Simulation summary

r2SCAN run on Zn3V2O8 (zinc vanadium oxide) [C2/c] finished: slope of the CB edge energy vs. temperature at T = 300 K in a fixed cell = -0.40 meV/K, CBM ZPR (fixed lattice) = -270 meV, phonon-induced CBM shift at T = 300 K in a fixed cell = -340 meV
r2SCAN run on Ag2GeS3 [Cmc2_1] finished: slope of the CB edge energy vs. temperature at T = 300 K in a fixed cell = -0.14 meV/K, CBM ZPR (fixed lattice) = -44 meV, phonon-induced CBM shift at T = 300 K in a fixed cell = -66 meV